DFT results

Formula, Symmetry, System, Method, Remark, Maximum power factor per unit relaxation time (PF/τ) at room temperature [×10¹⁰ W/(m K² s)], Maximum power factor per unit relaxation time (PF/τ) at 600 K [×10¹⁰ W/(m K² s)], Maximum power factor per unit relaxation time (PF/τ) at 900 K [×10¹⁰ W/(m K² s)]
Mg2CdZn2Se5, "Imm2, no. 44", CB electrons, HSE06 + spin-orbit coupling, -, 1.6, 4.5, 8.0
Sc4Ti3O12, "P1, no. 1", CB electrons, HSE06 + spin-orbit coupling, -, 6.7, 9.9, 11
BeSiSb2, "I-42d, no. 122", p-type carriers, HSE06 + spin-orbit coupling, -, 4.8, 17, 37
Sc2(SeO3)3, P63/m, holes, HSE06 + spin-orbit coupling, "The holes are so heavy that they may hop rather than move in bands, which the calculation assumes", 11, 10, 10
ferroelectric lithium niobate, -, p-type carriers, HSE06 + spin-orbit coupling, -, 26, 40, 44
1T-platinum diselenide, "P-3m1, no. 164", p-type carriers, r2SCAN + spin-orbit coupling, "The undoped crystal's own electrons and holes change the coefficient by 10 μV/K or more up to 10²⁰ per cm³ at 300 K, up to 10²⁰ at 600 K and up to 10²¹ at 900 K, and the second set's often at heavier doping and lower temperature too. Those values, of which some even have their sign reversed, hang on the overlap, and on giving electrons and holes the same relaxation time. r2SCAN can close a real gap. HSE06 gives these bands no gap", 6.3, 18, 33
titanium pyroarsenate, "C2/c, no. 15", p-type carriers, r2SCAN + spin-orbit coupling, -, 8.4, 13, 14
K3VO(CO3)(O2)2, "Cm, no. 8", CB electrons, r2SCAN + spin-orbit coupling, "The electrons are so heavy that they may hop rather than move in bands, which the calculation assumes", 3.9, 2.7, 2.0
La3BO3N2, "Pnma, no. 62", p-type carriers, HSE06 + spin-orbit coupling, -, 4.8, 10, 14
Li2B6O9F2, Cc, holes, r2SCAN + spin-orbit coupling, "The holes are so heavy that they may hop rather than move in bands, which the calculation assumes", 5.9, 5.9, 5.5
brannerite-type ZnV2O6, C2/m, holes, HSE06 + spin-orbit coupling, -, 13, 31, 44
tantalum pentoxide, "C2, no. 5", p-type carriers, r2SCAN + spin-orbit coupling, -, 13, 39, 58